{"compound": "Na3WO4Cl", "space_group": "P4/nmm", "system": "on the r2SCAN structure", "method": "G0W0@PBE", "calculated minimum vertical gap between the valence and conduction bands [eV]": 7.40}
{"compound": "trigonal ordered Ba0.5Sr0.5V2N4", "space_group": "No. 162", "method": "DFT-HSE06", "calculated minimum vertical gap between the valence and conduction bands [eV]": 2.37}
{"compound": "monoclinic AgSeS2O8", "space_group": "No. 12", "method": "r2SCAN+rVV10", "calculated minimum vertical gap between the valence and conduction bands [eV]": 0.73}
{"compound": "ScAsO3", "space_group": "R-3", "method": "DFT-r2SCAN", "calculated minimum vertical gap between the valence and conduction bands [eV]": 3.75}
{"compound": "monoclinic Ga2Ge2O7", "space_group": "No. 12", "method": "GW (G0W0@r2SCAN)", "calculated minimum vertical gap between the valence and conduction bands [eV]": 5.48, "VBM quasiparticle weight Z": 0.79, "quasi-particle pole strength at the conduction band bottom": 0.84, "calculated band gap with SOC [eV]": 5.31, "calculated SOC-corrected minimum direct gap [eV]": 5.48}
{"compound": "monoclinic KLiVF6", "space_group": "No. 5", "method": "DFT-HSE06", "calculated minimum vertical gap between the valence and conduction bands [eV]": 3.41}
{"compound": "altaite (PbTe)", "expt.": "smallest direct gap = 0.32 eV (rocksalt, 300 K, direct), band gap = 0.3 eV (rock-salt)", "method": "GW (G0W0@r2SCAN)", "calculated minimum vertical gap between the valence and conduction bands [eV]": 1.24, "VBM quasiparticle weight Z": 0.77, "quasi-particle pole strength at the conduction band bottom": 0.79, "calculated band gap with SOC [eV]": 0.30, "calculated SOC-corrected minimum direct gap [eV]": 0.30}
{"compound": "orthorhombic Mg6Pb2Ge", "space_group": "No. 71", "method": "DFT-HSE06", "calculated minimum vertical gap between the valence and conduction bands [eV]": 0.39, "calculated band gap with SOC [eV]": 0.00}
{"compound": "zinc-blende MnTe", "expt.": "MnTe (zincblende, F-43m): band gap = 3.2 eV (film, s-p bandgap, MBE epilayer, optical reflectance), band gap = 3.2 eV (film, metastable, MBE-grown)", "method": "DFT-r2SCAN", "calculated minimum vertical gap between the valence and conduction bands [eV]": 2.02, "calculated band gap with SOC [eV]": 1.86}
{"compound": "orthorhombic AgZn2F5", "space_group": "No. 63", "method": "DFT-HSE06", "calculated minimum vertical gap between the valence and conduction bands [eV]": 3.41}
{"compound": "Pb2InUS6", "space_group": "R3", "method": "DFT-HSE06", "calculated minimum vertical gap between the valence and conduction bands [eV]": 2.04}
{"compound": "orthorhombic Rb3(O2)F2", "space_group": "No. 71", "method": "DFT-HSE06", "calculated minimum vertical gap between the valence and conduction bands [eV]": 2.81}